Computed values

compound, space group, system, functional, remark, result
CdSiBr₆, "R-3, #148", -, r2SCAN, -, bulk modulus B 28 GPa
Ca₂Sb₂O₂Se₃, "C2/m, #12", electron carriers, HSE06 with spin–orbit coupling, -, "Seebeck coefficient (1e+18 cm⁻³ doping, 300 K) -455 uV/K; Seebeck coefficient (1e+19 cm⁻³ doping, 300 K) -262 uV/K; Seebeck coefficient (1e+20 cm⁻³ doping, 300 K) -102 uV/K; Seebeck coefficient (1e+21 cm⁻³ doping, 300 K) -49 uV/K"
VSbO₄, "P-1, #2", -, r²SCAN+D4, -, average volume per atom 15 Å³/atom
In₂Ga₄PSb₅, "P3m1, #156", "biaxially strained by +2.4% in the (11-20) plane, cell otherwise fixed", PBEsol, without LO-TO splitting, highest phonon wavenumber at q = 0 (without LO–TO splitting) 316 cm⁻¹
Zr2Ag on diamond(111), -, -, r2SCAN, -, specific interface energy γi 1.92 J m⁻²
CoMnSi₂, "P2₁, #4", -, r2SCAN, -, dNN(Co–Si) 2.26 Å; dNN(Mn–Si) 2.31 Å
Cr₂P, "P-62m, #189", -, r2SCAN, -, G-modulus 77.3 GPa; elastic modulus 187 GPa; Poisson ratio (ν) 0.21; ρ 5.66 g cm⁻³; bulk modulus B 104 GPa; AU 0.11
NaAlSe₂O₈, "C2/m, #12", -, r2SCAN, -, electron band mass 0.59 m₀
CeLa₃K₃S₈, "R-3m, #166", -, r²SCAN+rVV10, -, "Ce 4f orbital occupancy per atom 1.0; cerium 4f band centre (filled states only, valence band top at zero) -0.30 eV; S 3p orbital occupancy per atom 4.8; sulfur 3p band centre (filled states only, valence band top at zero) -0.92 eV"
Cd8ZrTi7O24, R3, -, r²SCANh, -, static k value 31
Al₂In₃P₃As₂(100) surface, "Imm2, #44", 6.1 Å thick layer, sX-LDA, -, calculated VBM–CBM gap 0.6 eV
In₃AsS₃, "Cm, #8", calculated at 600 K, r²SCAN+rVV10, -, force from third-order IFCs as % of that from second-order IFCs at classical thermal displacements 27; % of heat-carrying phonon scattering from 4ph processes 48; percent of lattice heat conduction due to interband phonon tunneling 13
Ga₂PtNi₃Y₂, "P3m1, #156", -, r2SCAN, -, Y 4d orbital occupancy per atom 2.1; normalized first moment of the occupied Y 4d projected density of states about EF -2.57 eV; Ni 3d orbital occupancy per atom 8.9; normalized first moment of the occupied Ni 3d projected density of states about EF -1.77 eV; Pt 5d orbital occupancy per atom 9.0; normalized first moment of the occupied Pt 5d projected density of states about EF -3.80 eV
MoWVNb, "F-43m, #216", -, r2SCAN, -, reflectivity for light of wavelength 450 nm 57 %; reflectivity for light of wavelength 550 nm 57 %; reflectivity for light of wavelength 633 nm 55 %; reflectivity for light of wavelength 650 nm 55 %
V2MoTe6, C2/m, -, r²SCAN+rVV10, -, average volume per atom 26 Å³/atom
CsK₂HoP₂O₈, "P-3m1, #164", Ba substitutional on Cs (Ba_Cs), r²SCAN with HSE06 band edges, -, ZPL energy for hole capture by the 0 charge state 5.26 eV; E_rel (h⁺ capture at q = 0) 1.60 eV; mean phonon energy of the q → q + 1 hole-capture transition with q = 0 46 meV; classical activation energy for non-radiative capture of a hole by the defect with charge 0 2.09 eV; luminescence band maximum for radiative capture of a hole by the defect with charge 0 3.66 eV; FWHM at room temperature of the luminescence from hole capture by a centre of charge 0 0.76 eV
Ni₃Ru₄Ir, "P2/m, #10", -, LDA, -, DOS within ~0.2 eV of EF 1.225 states/eV per atom
MnCuNaTe₃, "P2₁/m, #11", -, r²SCAN+rVV10, -, total magnetic moment per atom 0.5 Bohr magnetons per atom
GaSnTe (2L), -, -, r²SCAN+rVV10, -, normal stiffness Kn 34.7 GPa/nm; ks 10.6 GPa/nm; spacing between the closest atomic planes of the two layers 3.43 Å
Mo₂V₂Ta, "R-3m, #166", -, r2SCAN, -, DOS at the Fermi level 0.80 per eV per atom
Ga2Se5, I4/m, -, r²SCAN+rVV10, -, ω_max 298 cm⁻¹; average phonon frequency ⟨ω⟩ 151 cm⁻¹; Debye temperature from the mean phonon frequency 289 K; widest phononic band gap 12 cm⁻¹; ZPE 28.1 meV/atom; specific heat capacity at constant volume cV (T = 298 K) 0.310 J/g·K
Zn₃V₂, "I4/mmm, #139", -, r2SCAN, -, total magnetic moment per atom 0.0 Bohr magnetons per atom
MoVSr₂O₆, "Fmm2, #42", -, r²SCAN+U, -, conduction-band density-of-states effective mass 2.8 m₀; effective DOS Nc (T = 300 K) 1.2e+20 cm⁻³; energy difference from the first conduction band to the next with the same spin 0.02 eV; effective mass (holes) 4.1 m₀; hole density-of-states effective mass 8.6 m₀; effective DOS Nv (T = 300 K) 6.3e+20 cm⁻³
Pa₂Se₃, "Pnma, #62", -, r2SCAN, -, formation energy -1.6 eV atom⁻¹